DFT results

## WFePt4 (space group P4/mmm)
r2SCAN results
largest sphere-integrated spin magnetic moment: 3.35 μB

## Tl2US3 (space group P21/m)
r2SCAN+rVV10 results
largest sphere-integrated spin magnetic moment: 1.86 μB

## IrN2Cl4 (space group P-1)
r2SCAN+rVV10 results
largest sphere-integrated spin magnetic moment: 0.36 μB

## Cs2KUSe4 (space group P2/m)
r2SCAN+rVV10 results
largest sphere-integrated spin magnetic moment: 1.33 μB

## Mn3Cr2Sb(PO4)6 (space group P1)
r2SCAN+U results
largest sphere-integrated spin magnetic moment: 4.14 μB

## LaMnFeGe2 (space group I-4m2)
r2SCAN results
largest sphere-integrated spin magnetic moment: 3.55 μB

## LaY2Ag (space group P4mm)
r2SCAN results
largest sphere-integrated spin magnetic moment: 0.37 μB

## Fe4CoIr7 (space group P-3m1)
r2SCAN results
largest sphere-integrated spin magnetic moment: 3.07 μB

## K3AgNp2S6 (space group C2/m)
r2SCAN+rVV10 results
largest sphere-integrated spin magnetic moment: 2.94 μB

## VPd2Au6 (space group C2/m)
r2SCAN results
largest sphere-integrated spin magnetic moment: 2.25 μB

## Cs2AmO4 (space group I4/mmm)
r2SCAN results
largest sphere-integrated spin magnetic moment: 2.89 μB

## CaRuF6 (space group P312)
r2SCAN results
largest sphere-integrated spin magnetic moment: 1.19 μB

## Rb2NbCl6 (space group I4/mmm)
r2SCAN+rVV10 results
largest sphere-integrated spin magnetic moment: 0.61 μB

## Y2Fe3 (space group Cmce)
r2SCAN results
largest sphere-integrated spin magnetic moment: 2.55 μB
min E(other magnetic orders) − min E(altermagnetic orders): -114 meV per magnetic atom

## RbFe2Te3 (space group Cmcm)
r2SCAN+rVV10 results
largest sphere-integrated spin magnetic moment: 3.20 μB
min E(other magnetic orders) − min E(altermagnetic orders): -7.0 meV per magnetic atom

## FeCuZn3 (space group P21/m)
r2SCAN results
largest sphere-integrated spin magnetic moment: 2.79 μB